We ran MS2 on Ge3C (space group P-4m2, No. 115) and found that its unit cell volume is 67.68 Å³ and its number of formula units Z is 1.
When TiAg (space group P4/mmm, No. 123) is calculated with LDA, the unit cell volume is 31.31 Å³ and the number of atoms in the cell is 2.